[GGA-PBEsol] Ga4SbP3 [P-43m]: volume of the conventional unit cell = 176.4 Å³, number of formula units Z = 1
[PET-OMat-S (machine-learned potential)] CrCoNiPt [Pmmm, no. 47]: unit cell volume = 49.77 Å³, number of formula units Z = 1